Simulation summary

Q: What does PBEsol give for Ta₂Si₃C₅ (space group P3m1) (-2.25% uniaxial strain along [0001])?
A: The average volume per atom is 11.7 Å^3/atom.

Q: What does PBEsol give for Cd5Al2 (space group I4/mmm) (at 2.5 GPa)?
A: The average volume per atom is 19.8 Å^3/atom.